First-principles data

rigid-ion Morse (force field) predicts that CoO (space group Cmc21) (remark: doubtful: it relaxed to a cell whose proportions differ from the given one's by over 8%) has a conventional cell volume of 95.81 Å³ and a number of formula units Z of 4. r2SCAN gives D022 VAl3 a unit cell volume (8 atoms) of 115.5 Å³ and a volume per atom of 14.44 Å³. PBE predicts that Sc3TiN4 (space group No. 221) has a unit cell volume of 87.69 Å³ and a number of atoms in the cell of 8. r2SCAN gives ordered Zr0.5Ti0.5Au2 (space group No. 123) a cell volume of 107.2 Å³ and a number of atoms in the cell of 6. PET-OMat-S (machine-learned potential) predicts that CdSnTe3 (space group R3m) has a cell volume (hexagonal axes) of 461.8 Å³ and a number of atoms in the cell of 15. PET-OMat-S+D3(BJ) (machine-learned potential) predicts that YHBrI (space group No. 186) has a unit-cell volume of 189.5 Å³ and a number of formula units Z of 2. r2SCANh gives MgNi2O4 (space group No. 74) a unit cell volume of 274.7 Å³ and a number of atoms in the cell of 28. r2SCAN predicts that Mg4Zn3O7 (space group No. 173) has a volume of the unit cell (28 atoms) of 330.7 Å³. SevenNet-0+D3(BJ) (machine-learned potential) predicts that BiIn2SbTe6 (space group No. 160) has a unit cell volume (hexagonal axes, Z = 3) of 936.7 Å³. LDA gives MgZn2O3 (space group No. 156) a cell volume (12 atoms) of 137.5 Å³ and a volume per atom of 11.46 Å³. PBEsol gives monoclinic NaOH a conventional cell volume (Z = 2) of 62.32 Å³. rVV10 gives zinc blende ZnS (space group No. 216) a unit cell volume of 162.7 Å³, a number of formula units Z of 4 and a volume per atom of 20.33 Å³. PET-OMAD-S (machine-learned potential) gives LaIn2 (space group No. 74) a unit cell volume (12 atoms) of 330.3 Å³. HSEsol predicts that Li6TlPb8Cl24 (space group No. 5) has a volume of the conventional unit cell (156 atoms) of 4262 Å³ and a volume per atom of 27.32 Å³. GFN1-xTB (tight binding) gives ordered Ga1.5Al0.5O3 (space group No. 146) a volume of the conventional unit cell (hexagonal axes) of 309.9 Å³ and a number of atoms in the cell of 30. r2SCAN predicts that UV2 (space group No. 191) has a conventional cell volume of 49.24 Å³ and a number of formula units Z of 1.